RuO$_2$/Ge(100) stack; r2SCAN with HSE06 band edges (remark: this method failed its lab check); n-type Schottky barrier: 0.24 eV; p-type Schottky barrier: 0.41 eV
YAg6Al2 [P4/mmm]; r2SCAN; electric field gradient V$_{zz}$ at Y: 4.04 ×10²¹ V/m²; EFG asymmetry parameter η at the Y site: 0.00; electric field gradient V$_{zz}$ at Al: -0.31 ×10²¹ V/m²; EFG asymmetry parameter η at the Al site: 0.00; absolute value of the nuclear quadrupole coupling constant of aluminum: 1.11 MHz; highest Al NQR frequency: 0.332 MHz
BaCuIrO6 [C2]; r2SCAN shifted to the HSE06 gap; computed offset of the absorption onset above the band gap: 0.06 eV; absorption threshold for vertical transitions at α = 10 μm⁻¹: 1.81 eV; α$_{dir}$(589 nm): 16 per μm; photovoltaic efficiency limit of a 0.5 μm film from direct optical transitions: 26.4 %
monoclinic calcium zinc arsenide (Ca$_2$Zn$_2$As$_3$) [C2/m]; r2SCAN + spin-orbit coupling (remark: The undoped crystal's own electrons and holes change the coefficient by 10 μV/K or more up to 10¹⁸ per cm³ at 600 K and up to 10¹⁹ at 900 K, and the second set's often at heavier doping and lower temperature too. Those values hang on the gap, and on giving electrons and holes the same relaxation time. r2SCAN usually makes a gap too narrow. HSE06 gives these bands a gap of 0.80 eV); σ/τ in the direction of maximum conductivity at zero doping and T = 300 K: 0.00040 ×10¹⁸ per Ω m s; σ/τ in the direction of maximum conductivity at zero doping and T = 600 K: 0.12 ×10¹⁸ per Ω m s; σ/τ in the direction of maximum conductivity at zero doping and T = 900 K: 1.0 ×10¹⁸ per Ω m s; undoped electrical conductivity normalised by relaxation time τ (second principal axis, 300 K): 0.00022 ×10¹⁸ per Ω m s; undoped electrical conductivity normalised by relaxation time τ (second principal axis, 600 K): 0.062 ×10¹⁸ per Ω m s; undoped electrical conductivity normalised by relaxation time τ (second principal axis, 900 K): 0.46 ×10¹⁸ per Ω m s
tetragonal Ta-Nb-Mn compound Ta$_4$Nb$_3$Mn [P4/mmm]; r2SCAN; C11: 291 GPa; C12: 166 GPa; C13: 152 GPa; C33: 273 GPa; C44: 57.5 GPa; C66: 47.6 GPa
Ti8IrPt7Ge8 [Pm]; r2SCAN; ρ: 11.24 g/cm^3; decomposition energy (negative if stable): 117 meV/atom; cohesive energy of the solid: 5.64 eV atom⁻¹; electronic density of states at the Fermi level N(E$_F$): 0.41 per eV per atom
cubic diberyllium carbide (Be$_2$C) [Fm-3m], Ga replacing Be, in the growth that favours it most; r2SCAN with HSE06 band edges; formation energy at the VBM for charge state +1: 2.09 eV; formation energy at the VBM for charge state 0: 3.98 eV
NaMgIrH6 [F-43m]; HSE06+BSE; first bright exciton energy E$_X$: 4.606 eV; index of refraction n at a wavelength of 589 nm accounting for electron-hole attraction: 2.244
RuP3 [P-1], P vacancy, site 2i at 0.16 0.78 0.34; r2SCAN with HSE06 band edges (remark: further charges may be stable); (+/0) donor level above the valence band: 1.02 eV; (+/0) donor level below the conduction band: 0.91 eV; (0/-) acceptor level above the valence band: 1.26 eV; (0/-) acceptor level below the conduction band: 0.66 eV; (-/2-) double acceptor level above the valence band: 1.62 eV; (-/2-) double acceptor level below the conduction band: 0.31 eV
tetragonal Mg-Mn-Pd compound Mg$_2$MnPd$_6$ [P4$_2$/mnm]; r2SCAN; heat of formation: -0.52 eV atom⁻¹
rhombohedral InAsO$_3$ [R3m], electron transport; HSE06 + spin-orbit coupling; maximum power factor per unit relaxation time (PF/τ) at 300 K: 2.8 ×10¹⁰ W/(m K² s); maximum power factor per unit relaxation time (PF/τ) at 600 K: 7.8 ×10¹⁰ W/(m K² s); maximum power factor per unit relaxation time (PF/τ) at 900 K: 14 ×10¹⁰ W/(m K² s)
orthorhombic rubidium samarium copper sulfide (RbSm$_2$CuS$_4$) [Cmcm], at 300 K; r2SCAN; lattice contribution to the thermal conductivity: 2.7 W/m·K; lattice thermal conductivity without isotope scattering: 2.7 W/m·K; lattice thermal conductivity of a polycrystal with 100 nm grains: 1.9 W/m·K; thermal diffusivity due to phonons: 1.7 mm²/s; isochoric volumetric heat capacity: 1.59 MJ/(m³ K); heat-capacity-weighted anharmonic linewidth-to-frequency ratio in percent: 2.1
F-43m AgI(100) on I-42d AgInTe2(001), fit 2; r2SCAN+rVV10; d$_{min}$ across the interface: 2.71 Å
tetragonal Y-Au-In compound Y$_2$Au$_2$In(100) surface [P4/mbm], In termination above Au and, on the other side, Au termination above Y; r2SCAN; average surface energy: 1.21 J m⁻²; half the trace of the mean surface stress tensor (tensile positive): 1.6 N/m
tetragonal Rh-Cd-Cu compound RhCd$_3$Cu$_4$ [I4/mmm]; LDA; average volume per atom: 14.0 Å^3/atom
CsCl-type thallium monoiodide; HSE06; electronic part of the relative permittivity (ε$_{el}$): 6.32; refractive index n: 2.51; birefringence Δn: 0.000; reflectance in the transparent region below the gap: 0.186; electronic contribution to the polarizability: 11.2 Å³ per formula unit; vs measured: refractive index 2.78 (CsCl type, at 589 nm, approximate); TlI (Cmcm): electronic permittivity 7.7 (square of refractive index, labelled sodium D line)
Sc2BiSbTe6 [Cm]; r2SCAN+D3(BJ); average electron effective mass: 0.46 m₀
MgTe [I4/m]; r2SCAN+rVV10; electric field gradient V$_{zz}$ at Mg: 0.65 ×10²¹ V/m²; EFG asymmetry parameter η at the Mg site: 0.26; absolute value of the nuclear quadrupole coupling constant of magnesium: 3.13 MHz; highest Mg NQR frequency: 0.928 MHz; electric field gradient V$_{zz}$ at Te: 6.61 ×10²¹ V/m²; EFG asymmetry parameter η at the Te site: 0.93
monoclinic Sr-Pd-Al compound Sr$_3$Pd$_4$Al$_7$ [C2/m]; r2SCAN; volume-normalized absorption cross section of a small nanosphere in water (400–700 nm): 27 μm²/μm³; volume-normalized absorption cross section of a small nanosphere in water (700–1350 nm): 6.0 μm²/μm³
monoclinic tantalum niobium carbide (Ta$_3$NbC) [C2/m]; r2SCAN (remark: metallic, and in good metals electrons carry most of the heat); B/G: 2.58; P-wave velocity V$_P$: 4.91 km s⁻¹; shear wave velocity: 2.48 km s⁻¹; average speed of sound: 2.78 km s⁻¹; Debye temperature: 331 K; minimum lattice thermal conductivity κ$_{min}$: 0.88 W/m·K
trigonal copper iron gallium oxide (Cu$_2$FeGaO$_4$) [P-3m1]; r2SCAN + spin-orbit coupling; magnetocrystalline anisotropy K: 0.42 MJ/m³; magnetocrystalline anisotropy energy: 0.23 meV per magnetic atom
cubic cobalt nickel arsenide (CoNiAs) [F-43m]; r2SCAN; lattice constant a: 5.370 Å; ρ: 8.261 g/cm^3; mean nearest-neighbour (NN) spacing: 2.325 Å
BaVSe3 [P21/m]; r2SCAN+rVV10 shifted to the HSE06 gap; refractive index at 589 nm in a direction 45° from the a axis: 3.15; principal index of refraction at λ = 589 nm with vibration direction 26° from c: 3.50; b-axis refractive index at 589 nm: 3.65
hexagonal Y-Pd-Sn compound YPd$_3$Sn$_2$ [P6$_3$/mmc]; r2SCAN; absorptive part of the interband relative permittivity at 0.5 eV: 73; absorptive part of the interband relative permittivity at 0.75 eV: 37; absorptive part of the interband relative permittivity at 1 eV: 27; absorptive part of the interband relative permittivity at 1.25 eV: 18; absorptive part of the interband relative permittivity at 1.5 eV: 17; absorptive part of the interband relative permittivity at 2 eV: 13
MgAu/InAs(110) stack; r2SCAN; interfacial energy per unit area (γ$_{int}$): 0.58 J m⁻²
orthorhombic zirconium monosilicide (ZrSi) [Pnma]; r2SCAN; B/G: 1.54; P-wave velocity V$_P$: 7.04 km s⁻¹; shear wave velocity: 4.16 km s⁻¹; average speed of sound: 4.60 km s⁻¹; Debye temperature: 527 K; minimum lattice thermal conductivity κ$_{min}$: 1.3 W/m·K
CaPt2Al [P63/mmc]; r2SCAN; resistivity–mean free path product along the worst axis: 17.2 ×10⁻¹⁶ Ω m²
wolframite-type FeVO4 [P2/c]; r2SCAN; mean Fe spin magnetic moment including the spin polarization it induces: 4.91 Bohr magnetons
trigonal strontium magnesium cadmium bromide (SrMgCdBr$_6$) [P-31c]; r2SCAN+rVV10; average net Bader charge per Sr atom: 1.61 e; average net Bader charge per Mg atom: 1.72 e; average net Bader charge per Cd atom: 1.11 e; average net Bader charge per Br atom: -0.74 e
Ca3YS4 [Cmmm]; r2SCAN; unscreened free-electron (Drude) plasma energy: 3.55 eV; lowest bare plasma energy over all polarisations: 3.33 eV; lowest-energy plasmon: 1.67 eV; interband threshold energy E$_{ib}$: 4.07 eV; transparency window width above the plasmon energy: 2.40 eV; solar absorptance of an opaque sample: 65 %
monoclinic lanthanum metaborate (LaB$_3$O$_6$) [C2/c], Mg replacing La; HSE06 (remark: further charges may be stable); (0/-) acceptor level above the valence band: 0.89 eV; (0/-) acceptor level below the conduction band: 6.50 eV
MgCoSiO4 [Pnma]; r2SCAN+U; pressure coefficient of the band gap dE_g/dP: -11.2 meV/GPa; computed change in band gap per unit volumetric strain: 1.55 eV; computed V(∂E$_g$^dir/∂V): 1.55 eV; logarithmic volume derivative of the magnetic moment: 0.05; K: 139 GPa